First-principles data

| Formula | Space group | System | Functional | Result | measured |
|---|---|---|---|---|---|
| triclinic InRb3P2 | P-1 | - | r2SCAN+rVV10 | band gap pressure coefficient 57.5 meV/GPa; calculated V(dE_g/dV) -1.04 eV; calculated derivative of the smallest direct gap with respect to ln V -1.05 eV; K 18.0 GPa | - |
| rhombohedral CoGeTe3 | R-3 | - | r2SCAN+rVV10 | band gap pressure coefficient -245 meV/GPa; calculated V(dE_g/dV) 6.47 eV; calculated derivative of the smallest direct gap with respect to ln V 3.37 eV; K 26.4 GPa | - |
| monoclinic Mn3Cu2O8 | C2/m | - | r2SCAN+U | N_v at room temperature 7.2e+20 cm^-3; separation of the two highest valence bands in the VBM spin channel 0.13 eV; E_VBM − E_VBM(opposite spin) 0.42 eV | - |
| ZnTiW(PO4)3 | R3c | - | r2SCAN+U | ab-plane hole mass 5.9 mₑ; hole mass parallel to the c-axis 5.8 mₑ | - |
| Li2ZnSnSe4 | Pc | - | r2SCAN | rigidity modulus 16.3 GPa; Young's modulus (Y) 42.4 GPa; Poisson's ratio ν 0.30; calculated density 4.28 g/cm^3; K 34.8 GPa; universal anisotropy index A^U 0.22 | density 4.362 g/cm³ (monoclinic, calculated from X-ray cell) |
| monoclinic FeKSe2 | C2/c | - | r2SCAN+rVV10 | largest spin magnetic moment in an atom-centered sphere 3.31 Bohr magnetons | ordered moment 3 μB (for Fe, moment perpendicular to chain) |
| tetragonal GaMg2AgSe4 | I-42m | temperature: 300, mass of: Se, mass: 32.1 | Boltzmann equation in r2SCAN, with Se's mass set to 32.1 | relative coherence contribution to the lattice thermal conductivity at room temperature (BTE, r2SCAN, one element's mass changed) 4.84 %; four-phonon scattering fraction for heat-carrying modes at room temperature from the Boltzmann transport equation with r2SCAN and an altered atomic mass for one element 21.4 %; Λ_50 at room temperature (phonon BTE, r2SCAN, mass of one element changed) 51.5 nm; lattice thermal conductivity along the a axis at room temperature from the Boltzmann transport equation in r2SCAN with the atomic mass of one element changed 3.13 W/m-K; b-axis lattice thermal conductivity at room temperature (BTE, r2SCAN) with the atomic mass of one element changed 3.13 W/m-K; phonon thermal conductivity in the c direction at room temperature from the BTE with r2SCAN force constants and one element assigned a different mass 2.70 W/m-K | - |
| tetragonal GaNi14P | P4/mmm | - | HSE06 | calculated band-gap energy 0.00 eV | - |